Calculated properties

Crystal  Symmetry  System  Functional  Cr magnetic moment (topmost sites, within atomic spheres) [Bohr magnetons]
monoclinic Bi2InCrO6(010) surface  P21/c  top layer O, then O and BiO  r²SCAN+U  2.33